Cl12K3Na3Tb2 (Ia-3d); r2SCAN+rVV10 (remark: 4f moments left out); total magnetic moment per formula unit: 0.00 μB
AgAlB16Mg6O48Sn8 (R-3); r²SCAN; total magnetic moment per formula unit: 0.00 μB
ThCo2CAs (Cmcm); r²SCAN; total magnetic moment per formula unit: 0.00 μB
CoMn3Pt4 (C2/m); PBEsol (remark: not the ground state); total magnetic moment per formula unit: 13.3 μB
LaNaO5S (P21/c); r²SCAN; total magnetic moment per formula unit: 0.00 μB
Hf3AlO (Cmcm); r²SCAN; total magnetic moment per formula unit: 0.00 μB
CsMnVF6 (P-31c); r²SCAN (remark: another spin order may be lower); total magnetic moment per formula unit: 7.00 μB
CoSb2Sm (P4/nmm); vdW-DF2 (remark: another spin order may be lower); total magnetic moment per formula unit: 6.32 μB
Nb4O5 (P42/nmc); r²SCAN; total magnetic moment per formula unit: 0.00 μB
Ba2HfNbTe6 (P21); r²SCAN; total magnetic moment per formula unit: 0.00 μB
AlGaS3 (Cc); r2SCANh; total magnetic moment per formula unit: 0.00 μB
S3Se3Sn2V (P3m1); PBE (remark: another spin order may be lower); total magnetic moment per formula unit: 1.07 μB
Au3GaO4 (P-1); r²SCAN; total magnetic moment per formula unit: 0.00 μB
FNpO3 (Immm); r2SCAN+rVV10; total magnetic moment per formula unit: 0.00 μB
Ga2GeRh2 (P-4c2); PBE; total magnetic moment per formula unit: 0.00 μB
vanadium disulfide (R-3m); PBEsol+SOC; total magnetic moment per formula unit: 0.46 μB